Calculated properties

W$_4$TiC$_5$ (P$\bar{6}$m2, #187) by PBEsol → cell volume 103.1 Å³, number of atoms in the cell 10, volume per atom 10.31 Å³
Tl$_3$Bi$_2$ScTe$_6$ (C2/m, #12) by r2SCAN+rVV10 → cell volume 807.1 Å³, number of formula units Z 2